Al5CaPtRh (Imm2)
functional: r²SCAN
number of electrons in occupied 4d states per Rh atom: 8.6
centroid of the occupied Rh 4d PDOS (EF = 0): -3.03 eV
number of electrons in occupied 5d states per Pt atom: 9.1
centroid of the occupied Pt 5d PDOS (EF = 0): -4.38 eV
number of electrons in occupied 3p states per Al atom: 2.2
centroid of the occupied Al 3p PDOS (EF = 0): -3.52 eV